When Heusler Ru2MnGa is calculated with r2SCAN, the unit cell volume (Z = 4) is 211.5 Å³.
We ran SevenNet-l3i5 (machine-learned potential) on RbNaF2 in P4/mmm and found that its conventional cell volume is 77.81 Å³ and its number of formula units Z is 1.
When CsAgF2 in P4/mmm is calculated with PET-OMat-S (machine-learned potential), the unit cell volume (Z = 1) is 90.22 Å³.
When SrCaCd2O4 in R-3m is calculated with r2SCAN, the cell volume (hexagonal axes) is 337.7 Å³ and the number of formula units Z is 3.
When CdGaAlS4 in I-4 is calculated with HSEsol, the unit-cell volume is 306.7 Å³ and the number of formula units Z is 2.
We ran r2SCAN on ZrCoCd in Cmcm and found that its cell volume V is 216.2 Å³ and its number of formula units Z is 4.
We ran MACE-MPA-0 (machine-learned potential) on BaRhSnGe2 in I4mm and found that its volume of the unit cell is 236.6 Å³, its number of formula units Z is 2 and its volume per atom is 23.66 Å³.
When Sn6GeSi5 in P3m1 is calculated with PBEsol, the cell volume is 324.5 Å³, the number of formula units Z is 1 and the volume per atom is 27.04 Å³.
When Tl4PuCl7 in C2/m is calculated with r2SCAN+rVV10, the conventional cell volume is 731.8 Å³ and the number of formula units Z is 2.
We ran r2SCAN on Zr4PbSiN2 in P2/m and found that its unit cell volume (8 atoms) is 135.8 Å³.
We ran r2SCAN on TlAg2GaF6 in R-3 and found that its conventional cell volume (hexagonal axes, 30 atoms) is 463.8 Å³.
When CsHF2 in P63/mmc is calculated with SevenNet-0 (machine-learned potential), the volume of the conventional unit cell is 194.1 Å³, the number of atoms in the cell is 8 and the volume per atom is 24.26 Å³.
When ZnIn2ZrN4 in I-4 is calculated with SevenNet-0+D3(BJ) (machine-learned potential), the cell volume (16 atoms) is 237.2 Å³ and the volume per atom is 14.83 Å³.
We ran HSE06+D3 on C4H7N3Se2 in P21/c (remark: doubtful: the cells may differ in a second way, such as a distortion that only some of them made, so their differences needn't come from the stated change) and found that its conventional cell volume is 758.8 Å³, its number of formula units Z is 4 and its volume per atom is 11.86 Å³.
We ran r2SCAN on MnCrSi2 in P21 and found that its unit cell volume is 95.18 Å³, its number of atoms in the cell is 8 and its volume per atom is 11.90 Å³.
We ran r2SCAN+D4 on BiHgOS in C2/m and found that its cell volume (Z = 4) is 336.5 Å³ and its volume per atom is 21.03 Å³.
When ScCu4Al in F-43m is calculated with LDA, the unit cell volume is 310.7 Å³, the number of formula units Z is 4 and the volume per atom is 12.95 Å³.
When In4Ga2P5As in P3m1 is calculated with PBEsol, the volume of the conventional unit cell (Z = 1) is 288.2 Å³.
When Zn2SiSe4 in I-4 is calculated with HSE06, the unit cell volume is 330.0 Å³, the number of atoms in the cell is 14 and the volume per atom is 23.57 Å³.
When Re2Os in P63/mmc is calculated with optB86b-vdW, the unit-cell volume (Z = 2) is 87.18 Å³.
We ran EAM (force field) on Ta5Mo in Cmmm and found that its cell volume (Z = 2) is 210.7 Å³ and its volume per atom is 17.55 Å³.
We ran r2SCAN+D3(BJ)-ATM on C6H12Se2 in P-1 and found that its conventional cell volume is 419.3 Å³, its number of formula units Z is 2 and its volume per atom is 10.48 Å³.
When Lu2BiPO8 in C2 is calculated with SevenNet-0 (machine-learned potential), the cell volume (24 atoms) is 289.8 Å³.
We ran MACE-MPA-0 (machine-learned potential) on CeScSi in I4/mmm and found that its unit cell volume (12 atoms) is 281.9 Å³ and its volume per atom is 23.49 Å³.
We ran GFN1-xTB (tight binding) on BN in P-6m2 and found that its unit cell volume is 37.04 Å³ and its number of formula units Z is 2.
When SrMgZn2Ge2 in C2/m is calculated with PET-OMat-S (machine-learned potential), the unit-cell volume (Z = 2) is 254.7 Å³ and the volume per atom is 21.23 Å³.
We ran PBEsol on Ag12In2Sn in I4/m and found that its volume of the conventional unit cell is 528.2 Å³ and its number of formula units Z is 2.
When CaTe2O5 in P21/c is calculated with HSE06, the volume of the unit cell (32 atoms) is 559.7 Å³.
When K7Ba5Cu7O12 in Cm is calculated with HSE06, the unit cell volume is 1231 Å³ and the number of formula units Z is 2.
We ran PET-OMat-S (machine-learned potential) on InI in Pm-3m and found that its conventional cell volume (2 atoms) is 76.05 Å³.
We ran PET-OMat-S (machine-learned potential) on Ga5AlP6 in P31m and found that its unit cell volume is 250.8 Å³, its number of formula units Z is 1 and its volume per atom is 20.90 Å³.
We ran r2SCAN on Rb2CoRh2S4 in Fmmm and found that its unit-cell volume (Z = 4) is 844.6 Å³.